Calculated properties

At the r2SCAN+rVV10 level, C10H16N6O4S (P-1, triclinic) shows a ΔE(VB1–VB2) of 0.46 eV.

According to DFT (r2SCAN), La2Cr2Si2N (C2/m) has a second-order elastic constant C46 of 5.3 GPa.

At the r2SCAN+rVV10 shifted to the HSE06 gap level, C20H23N3O6S2 (P1, triclinic) shows a refractive index at 589 nm for light polarized at 45° to b of 1.72, a refractive index (589 nm, 41° from c) of 1.77 and a refractive index n at 28° from [100] (λ = 589 nm) of 3.88.

According to PET-OMat-S (machine-learned potential), Ga5P2AsBi2 (C2, monoclinic) (remark: without LO-TO splitting) has a top zone-centre optical mode of 323 cm-1.